{"formula": "cubic ZnS (100)/tetragonal SnO (001) heterostructure", "xc": "r2SCAN+rVV10 with HSE06 band edges", "VBO (ZnS relative to SnO) [eV]": -0.914, "CBO (ZnS relative to SnO) [eV]": 2.25}
{"formula": "trigonal Te (10-10)/monoclinic PbTi3O7 (100) heterostructure", "xc": "r2SCAN+rVV10 with HSE06 band edges", "VBO (Te relative to PbTi3O7) [eV]": 1.10, "CBO (Te relative to PbTi3O7) [eV]": -1.77}
{"formula": "I4/mmm Bi2O2Se(101) on P42/mnm TiO2(110)", "xc": "r2SCAN+rVV10 with HSE06 band edges", "VBO (Bi2O2Se relative to TiO2) [eV]": 2.54}
{"formula": "monoclinic SrGeO3 (10-1)/rhombohedral YOF (0001) heterostructure", "xc": "r2SCAN+rVV10 with HSE06 band edges", "VBO (SrGeO3 relative to YOF) [eV]": -0.60, "CBO (SrGeO3 relative to YOF) [eV]": -1.99}
{"formula": "cubic MgSe (100)/tetragonal ZnSnSb2 (100) heterostructure", "xc": "r2SCAN+rVV10 with HSE06 band edges", "VBO (MgSe relative to ZnSnSb2) [eV]": -1.31, "CBO (MgSe relative to ZnSnSb2) [eV]": 0.86}
{"formula": "tetragonal Ba4As2O (110)/hexagonal Sr3GaN3 (10-11) heterostructure", "xc": "r2SCAN+rVV10 with HSE06 band edges", "VBO (Ba4As2O relative to Sr3GaN3) [eV]": 0.89, "CBO (Ba4As2O relative to Sr3GaN3) [eV]": 0.61}
{"formula": "Pm-3m LaAlO3(110) on P-3m1 CaMg2As2(0001)", "xc": "r2SCAN+rVV10 with HSE06 band edges", "VBO (LaAlO3 relative to CaMg2As2) [eV]": -3.56, "CBO (LaAlO3 relative to CaMg2As2) [eV]": -0.538}
{"formula": "cubic Cs2PbCl6 (111)/cubic CaF2 (111) heterostructure", "xc": "r2SCAN+rVV10 with HSE06 band edges", "VBO (Cs2PbCl6 relative to CaF2) [eV]": 1.52, "CBO (Cs2PbCl6 relative to CaF2) [eV]": -5.55}
{"formula": "cubic AlAs (110)/orthorhombic ZrGeTe4 (010) heterostructure, lattice match 2", "xc": "r2SCAN+rVV10 with HSE06 band edges", "VBO (AlAs relative to ZrGeTe4) [eV]": -0.760, "CBO (AlAs relative to ZrGeTe4) [eV]": 0.582}
{"formula": "orthorhombic AgCd2GaS4 (100)/cubic RuSi (100) heterostructure", "xc": "r2SCAN+rVV10 with HSE06 band edges", "VBO (AgCd2GaS4 relative to RuSi) [eV]": -1.08, "CBO (AgCd2GaS4 relative to RuSi) [eV]": 0.446}
{"formula": "cubic Si (110)/orthorhombic Na2PtO2 (001) heterostructure", "xc": "r2SCAN+rVV10 with HSE06 band edges", "VBO (Si relative to Na2PtO2) [eV]": 0.208, "CBO (Si relative to Na2PtO2) [eV]": -1.86}
{"formula": "tetragonal InGaAs2 (100) [zincblende (110)]/tetragonal GeO2 (110) heterostructure, lattice match 2", "xc": "r2SCAN+rVV10 with HSE06 band edges", "VBO (InGaAs2 relative to GeO2) [eV]": 3.06, "CBO (InGaAs2 relative to GeO2) [eV]": -0.131}
{"formula": "rhombohedral In5Cl9 (01-12)/trigonal Sm2O2S (01-11) heterostructure", "xc": "r2SCAN+rVV10 with HSE06 band edges", "remark": "4f levels left out", "VBO (In5Cl9 relative to Sm2O2S) [eV]": -1.07, "CBO (In5Cl9 relative to Sm2O2S) [eV]": -1.32}
{"formula": "orthorhombic BaH2 (001)/cubic Mg3NF3 (100) heterostructure", "xc": "r2SCAN+rVV10 with HSE06 band edges", "VBO (BaH2 relative to Mg3NF3) [eV]": 0.87, "CBO (BaH2 relative to Mg3NF3) [eV]": -0.73}
{"formula": "tetragonal GeO2 (100)/cubic ScN (100) heterostructure", "xc": "r2SCAN+rVV10 with HSE06 band edges", "VBO (GeO2 relative to ScN) [eV]": -2.90, "CBO (GeO2 relative to ScN) [eV]": -0.0747}
{"formula": "P21/m HfS3(001) on C2/c LuNbO4(010)", "xc": "r2SCAN+rVV10 with HSE06 band edges", "VBO (HfS3 relative to LuNbO4) [eV]": 1.69, "CBO (HfS3 relative to LuNbO4) [eV]": -1.58}